DFT results

Calculations on Hf2PbSiO8 (Cmm2) with DFT (PBEsol) yield a volume of the conventional unit cell (Z = 2) of 278.2 Å³.
With DFT (PBEsol), we obtain for Ba2HfO4 (I4/mmm) a volume of the conventional unit cell (Z = 2) of 231.9 Å³.
With HSE06 hybrid DFT, we obtain for PtS (P42/m) a volume of the conventional unit cell of 272.2 Å³ and a number of atoms in the cell of 16.
With DFT (PBEsol), we obtain for Na2IrO4 (C2/m) a volume of the conventional unit cell of 168.2 Å³ and a number of formula units Z of 2.
With HISS, we obtain for Be2Nb (P6/mmm) a volume of the conventional unit cell (3 atoms) of 34.21 Å³ and a volume per atom of 11.40 Å³.
Calculations on LiCrVF6 (R3) with DFT (PBE) yield a volume of the conventional unit cell (hexagonal axes, Z = 3) of 322.9 Å³.
Calculations on SrCa3Zn6Ga2 (R3m) with r2SCAN meta-GGA yield a volume of the conventional unit cell (hexagonal axes) of 732.2 Å³ and a number of formula units Z of 3.
Calculations on HfO2 (Pbca) with DFT (PBE) yield a volume of the conventional unit cell of 280.0 Å³ and a number of formula units Z of 8.
With HSE06 hybrid DFT, we obtain for delafossite AgAlO2 (R-3m) a volume of the conventional unit cell (hexagonal axes) of 132.4 Å³ and a number of atoms in the cell of 12.
Calculations on Pd5Pt (P-62m) with MS-PBEl yield a volume of the conventional unit cell of 88.80 Å³ and a number of formula units Z of 1.
With r2SCAN meta-GGA, we obtain for HfTiCu4In2 (P4/mmm) a volume of the conventional unit cell of 123.6 Å³ and a number of formula units Z of 1.
With PET-MAD-S 1.6 (machine-learned potential), we obtain for GaAl (Cm) a volume of the conventional unit cell of 197.8 Å³ and a number of atoms in the cell of 12.
With PET-OMAD-S (machine-learned potential), we obtain for TaMo2 (Cmcm) a volume of the conventional unit cell of 192.0 Å³ and a number of atoms in the cell of 12.
With DFT (PBEsol), we obtain for B3AlPSb3 (R3m) a volume of the conventional unit cell (hexagonal axes) of 441.7 Å³ and a number of atoms in the cell of 24.
Calculations on NbPt2SSe5 (Cm) with rev-vdW-DF2 yield a volume of the conventional unit cell (Z = 2) of 385.2 Å³ and a volume per atom of 21.40 Å³.
With r2SCAN+rVV10, we obtain for MgB (P63/mmc) a volume of the conventional unit cell (8 atoms) of 100.6 Å³ and a volume per atom of 12.58 Å³.
Calculations on Cs2TcF7 (C2/c) with r2SCAN meta-GGA yield a volume of the conventional unit cell (Z = 4) of 735.6 Å³.
Calculations on CsPt (P63/mmc) with DFT (PBE) yield a volume of the conventional unit cell (Z = 2) of 152.2 Å³.
Calculations on Al2SbAs (P4/mmm) with r2SCAN meta-GGA yield a volume of the conventional unit cell of 84.05 Å³, a number of atoms in the cell of 4 and a volume per atom of 21.01 Å³.
With r2SCAN meta-GGA, we obtain for rock-salt GeSe (Fm-3m) a volume of the conventional unit cell of 177.1 Å³, a number of atoms in the cell of 8 and a volume per atom of 22.13 Å³.
Calculations on SrCa2BiN3 (C2/m) with r2SCAN meta-GGA yield a volume of the conventional unit cell (140 atoms) of 3025 Å³.
With r2SCAN meta-GGA, we obtain for TaW2ReP4 (P-6m2) a volume of the conventional unit cell (8 atoms) of 117.3 Å³.
Calculations on AlNbO4 (P2/c) with DFT (PBEsol) yield a volume of the conventional unit cell of 120.2 Å³ and a number of atoms in the cell of 12.
With DFT (PBEsol), we obtain for PbMgCd2TeSSe2 (P1) a volume of the conventional unit cell (Z = 1) of 232.8 Å³ and a volume per atom of 29.10 Å³.